Computed values

Compound & Symmetry & Theory & Result \\
\hline
LiCa2AgCl6 & R3 & PBEsol+D3(BJ) & mean electron effective mass 0.47 m_e \\
Ca3AlN3 & P21/c, #14 & r²SCAN & highest phonon frequency 742 cm-1; highest longitudinal phonon frequency at gamma 742 cm-1; mean phonon frequency 339 cm-1; Debye temperature of the mean phonon frequency 651 K; widest phonon gap 22 cm-1; zero point energy 63.1 meV/atom \\
C3H5N3S & P21/c, #14 & r2SCAN+rVV10 & elastic constant (C46) 2.5 GPa \\
Ba5Mg4Ga & P4/mmm, #123 & r²SCAN & elastic constant (C11) 27.8 GPa; elastic constant (C12) 12.8 GPa; elastic constant (C13) 14.2 GPa; elastic constant (C33) 26.2 GPa; elastic constant (C44) 19.0 GPa; elastic constant (C66) 17.8 GPa \\
Ti2NbGa & Cmcm, #63 & r²SCAN & formation energy -0.36 eV/atom \\
Hf8C2N3 & C2/m, #12 & r²SCAN & colour CIELAB (L*) 73; colour CIELAB (a*) 1; colour CIELAB (b*) 7; colour CIELAB (C*) 7 \\
CoIn2SnO6 & R3, #146 & r2SCAN+U and HSE06 & largest longitudinal e 0.94 C/m²; largest longitudinal d 4.5 pC/N; largest shear d 4.3 pC/N; size of hydrostatic d 3.9 pC/N; largest longitudinal g 34.4 mV m/N; largest thickness coupling k2 3.0 % \\
BaZnOSe & P63mc, #186 & r²SCAN & formation energy -1.97 eV/atom \\
Ba2SeH2 & P-3m1 & DFT-LDA & lowest optical phonon at the zone centre (negative if imaginary) 74.74 cm⁻¹ \\
Zr6BAs2 & P-62m, #189 & r²SCAN & field gradient Vzz (B) -0.87 ×10²¹ V/m²; field gradient's asymmetry (B) 0.00; quadrupole coupling size (B) 0.853 MHz; highest NQR line (B) 0.427 MHz; field gradient Vzz (As) -0.59 ×10²¹ V/m²; field gradient's asymmetry (As) 0.00 \\
Hf3PdCoNiAl3 & P-6, #174 & r²SCAN & density of states within about 0.2 eV of the Fermi level 0.366 states/eV per atom \\
HoMn2 & Fd-3m, #227 & LDA (VWN) & density of states within about 0.2 eV of the Fermi level 4.117 states/eV per atom; spin polarisation near the Fermi level -76.81 % \\